With r2SCAN meta-GGA, we obtain for the (001) surface of IrP2 (P21/c) (ending in P over P and Ir) a half the trace of the surface stress tensor (tensile positive) of -1.0 N/m.
Calculations on In2Hf6S (Fm-3m) with r2SCAN meta-GGA yield a C11 of 172 GPa, a C12 of 85.2 GPa and a C44 of 59.1 GPa.
Calculations on ordered Ge0.25Si0.75 (I-42d) with HSE06 hybrid DFT yield a computed minimum direct band gap of 1.18 eV, a computed energy gap including spin-orbit interaction of 1.06 eV, a calculated density of 3.14 g/cc and an E_compound − E_competing phases of 10 meV per atom.
Calculations on TiSr2Rb4As4 (Cc) with r2SCAN+rVV10 yield an electron occupation of the 4p subshell per rubidium atom of 6.0, an occupied Rb 4p band centre relative to the VBM of -11.86 eV, an electron occupation of the 3d subshell per titanium atom of 2.7, an occupied Ti 3d band centre relative to the VBM of -1.18 eV, an electron occupation of the 4s subshell per arsenic atom of 1.7 and an occupied As 4s band centre relative to the VBM of -9.11 eV.
With r2SCAN+U, we obtain for CoCrP2O8 (P21/m) a Nv at 300 K of 1.5e+20 cm^-3, a spacing between the uppermost valence band and the next one of like spin of 0.00 eV and an absolute energy difference between the majority- and minority-spin VBMs of 0.80 eV.
Calculations on interstitial oxygen (O_i) in V2O5 (Pnma) (in equilibrium with the phases into which the crystal would decompose) with r2SCAN+rVV10 with HSE06 band edges yield a formation energy at the VBM for charge state -2 of 8.96 eV.
Calculations on the 119Sn Mössbauer spectrum of Sn3As4 (C2/m) with r2SCAN+rVV10 yield an average Mössbauer isomer shift (IS) referenced to CaSnO3 or SnO2 of 2.35 mm/s.
Calculations on scacchite (MnCl2) with HSE06 hybrid DFT yield a formation energy from the elements of -1.63 eV atom⁻¹. In experiments on it, the formation enthalpy is -481.3 kJ/mol (scacchite, 298.15 K).
With r2SCAN+rVV10 shifted to the HSE06 gap, we obtain for InLiK2As2 (Cmce) a computed onset–gap separation (E_onset − E_gap) of 0.12 eV, an energy at which direct absorption first reaches 10 per micrometre of 2.39 eV, a linear absorption coefficient (direct transitions, 589 nm) of 5.7 per μm and a theoretical maximum power conversion efficiency of a 0.5 μm thick solar cell from direct absorption of 28.4 %.
Calculations on Hf4YN6 (Cmcm) with r2SCAN meta-GGA yield an ε2^inter(3 eV) of 1.0 and an ε2^inter(5 eV) of 8.1.
Calculations on PbHgCu2Te4 (I-42m) with r2SCAN+SOC yield a density of states N(E) averaged over approximately EF ± 0.2 eV of 0.216 states/eV per atom.
Calculations on Al2CuTi2 (R3m) (-1% uniaxial strain along [0001]) with DFT (PBEsol) yield an average volume per atom of 15.4 Å³/atom.
With HSE06 + SOC, we obtain for In0.1875Ga0.8125P/GaP0.5Sb0.5 on a (001) GaAs substrate a CBO (GaP0.5Sb0.5 relative to In0.1875Ga0.8125P) of 0.154 eV, a VBO (In0.1875Ga0.8125P relative to GaP0.5Sb0.5) of -0.751 eV, a computed band gap of In0.1875Ga0.8125P of 1.85 eV and a computed band gap of GaP0.5Sb0.5 of 1.25 eV.
Calculations on RhSbO4 (I41md) with r2SCAN + SOC (remark: The undoped crystal's own electrons and holes change the coefficient by 10 μV/K or more up to 10¹⁸ per cm³ at 600 K and up to 10²⁰ at 900 K, and the second set's often at heavier doping and lower temperature too. Those values, of which some even have their sign reversed, hang on the gap, and on giving electrons and holes the same relaxation time. r2SCAN usually makes a gap too narrow. HSE06 gives these bands a gap of 1.98 eV) yield an electrical conductivity per relaxation time σ/τ of the undoped material at 600 K of 0.0089 ×10¹⁸ per Ω m s and an electrical conductivity per relaxation time σ/τ of the undoped material at 900 K of 0.17 ×10¹⁸ per Ω m s.
Calculations on conduction electrons in SnBeAg2S4 (I-42m) with r2SCAN + SOC (remark: The undoped crystal's own electrons and holes change the coefficient by 10 μV/K or more up to 10¹⁸ per cm³ at 900 K, and the second set's often at heavier doping and lower temperature too. Those values hang on the gap, and on giving electrons and holes the same relaxation time. r2SCAN usually makes a gap too narrow. HSE06 gives these bands a gap of 1.45 eV) yield a thermopower at 300 K for a doping level of 1e+18 cm⁻³ of -300 uV/K, a thermopower at 300 K for a doping level of 1e+19 cm⁻³ of -128 uV/K and a thermopower at 300 K for a doping level of 1e+20 cm⁻³ of -41 uV/K.
Calculations on LiNbOsGe (F-43m) with r2SCAN meta-GGA yield a hull distance of 0.0 meV per atom, an atomisation energy per atom of 5.43 eV atom⁻¹, a calculated density of 10.53 g/cc and a ΔEf with SOC of -0.415 eV atom⁻¹.